First-principles data

formula & space group & functional & net magnetic moment [μB per formula unit] \\
\hline
As$_2$FeNaO$_7$ & P2$_1$/c & r2SCAN+U & 0.00 \\